Crystal; Space group; System; measured; Theory; Remark; Result
wolframite InTaO₄; P2/c; +1% isotropic strain within the (001) plane; -; HSE06+BSE; -; "binding energy of the lowest direct exciton 0.528 eV; energy of the lowest bright exciton 4.941 eV; refractive index at 589 nm with excitons 2.238"
CClN; Pmmn; cell parameters taken from CBrN; -; G0W0+BSE; -; "binding energy of the lowest direct exciton 4.000 eV; energy of the lowest bright exciton 6.649 eV; refractive index at 589 nm with excitons 1.523"
LiAgPb₂Br₆; R3; -; -; HSE06+BSE; -; "binding energy of the lowest direct exciton 0.641 eV; energy of the lowest bright exciton 3.358 eV; refractive index at 589 nm with excitons 2.421"
AlNbO₄; I4̄m2; -1% isotropic strain within the (001) plane; -; HSE06+BSE; -; "binding energy of the lowest direct exciton 0.515 eV; energy of the lowest bright exciton 2.587 eV"
La₃NbO₇; Cmcm; +2.4% uniaxial deformation along [010]; -; HSE06+BSE; doubtful; "binding energy of the lowest direct exciton 0.751 eV; energy of the lowest bright exciton 4.063 eV; refractive index at 589 nm with excitons 2.244"
C₂H₁₂B₂N₂; P2₁/c; at p = 2 GPa; -; HSE06+BSE; -; "binding energy of the lowest direct exciton 1.254 eV; energy of the lowest bright exciton 6.754 eV; refractive index at 589 nm with excitons 1.798"
CaC2-III; C2/m; -; CaC2 (tetragonal, I4/mmm): refractive index 1.75 (at 589 nm, single value); HSE06+BSE; -; "binding energy of the lowest direct exciton 0.831 eV; refractive index at 589 nm with excitons 2.060"
C₄H₂₀B₄Cl₂N₂O₆; P1̄; -; -; HSE06+BSE; -; "binding energy of the lowest direct exciton 2.471 eV; energy of the lowest bright exciton 3.586 eV; refractive index at 589 nm with excitons 1.669"
BaBeSnO₄; Cm; -; -; HSE06+BSE; -; "binding energy of the lowest direct exciton 0.659 eV; refractive index at 589 nm with excitons 1.945"
RbCdYBr₆; P312; -; -; HSE06+BSE; -; "binding energy of the lowest direct exciton 0.960 eV; energy of the lowest bright exciton 3.595 eV; refractive index at 589 nm with excitons 1.952"
Sr₂HgO₃; R3̄m; -; -; HSE06+BSE; -; "binding energy of the lowest direct exciton 1.180 eV; energy of the lowest bright exciton 3.215 eV; refractive index at 589 nm with excitons 2.057"
AlSiO3; P-31m; -; -; HSE06+BSE; doubtful: the reference from which the result counts may be unsound; binding energy of the lowest direct exciton 1.241 eV
beta-cristobalite AlPO₄; F4̄3m; -; AlPO4 (berlinite): refractive index 1.529 (at 589 nm, single tabulated index); HSE06+BSE; -; "binding energy of the lowest direct exciton 1.558 eV; refractive index at 589 nm with excitons 1.501"
ZnSc₂HfO₆; R3̄; -; -; G0W0+BSE; -; "binding energy of the lowest direct exciton 0.703 eV; energy of the lowest bright exciton 5.761 eV; refractive index at 589 nm with excitons 2.103"
C₄H₉PO₄Se; Pc; at p = 4 GPa; -; G0W0+BSE; -; "binding energy of the lowest direct exciton 1.981 eV; energy of the lowest bright exciton 6.039 eV; refractive index at 589 nm with excitons 1.798"
Ne; Im3̄m; +3% (001) biaxial strain, out-of-plane dimension fixed; unstrained Ne (solid): exciton binding energy 4.22 eV (n=1 bulk exciton, J=3/2, gap minus n=1 energy); HSE06+BSE; -; "binding energy of the lowest direct exciton 4.002 eV; energy of the lowest bright exciton 10.57 eV; refractive index at 589 nm with excitons 1.156"